First-principles data

Formula  Space group  Theory  Enthalpy of formation [eV atom⁻¹]  lab value
rock-salt CoO  Fm-3m  rev-vdW-DF2  -0.74  formation enthalpy = -1.24 eV/atom (cubic, 298 K)
Ca2NiRhSn2  Pmc21, orthorhombic  DFT-r2SCAN  -0.61  -